Sc4CCl5 in C2/m by r2SCAN → real part of the dielectric constant at a wavelength of 633 nm 5.7, imaginary part of the dielectric constant at a wavelength of 633 nm 7.1
Sc2InS in R3m by r2SCAN → mean atomic volume 21.0 Å^3/atom
Cu8Zn in I4/mmm by r2SCAN → Cu 3d partial density of states at the Fermi level per eV per Cu atom 0.094, Zn 3d partial density of states at the Fermi level per eV per Zn atom 0.007
ZrAl2B6 in P6/mmm by r2SCAN → DOS at the Fermi level 0.16 per eV per atom
Ta3NbTe8 in R-3m by r2SCAN+D3(BJ) → frequency of the lowest Γ-point optical mode (negative values denote imaginary frequencies) 67.75 cm-1
amorphous Si–C–N–H (47 at.% Si, 6 at.% C, 18 at.% N and 29 at.% H, ρ = 2.487 g/cm³) by r2SCAN+rVV10 (remark: a learned potential made the glass; this method failed its lab check; its conductivities tend to be low) → Allen-Feldman thermal conductivity at 600 K 0.907 W/m·K
AuCl in P4_2/ncm by r2SCAN+rVV10 → calculated Eg (direct) 2.10 eV, calculated band gap with SOC 2.03 eV
HgCd2S3 in Cmc2_1, lithium atom occupying a mercury lattice site by DD-RSH-CAM → transition level ε(1-/1+) measured from the VBM 0.54 eV, transition level ε(1-/1+) measured down from the CBM 1.52 eV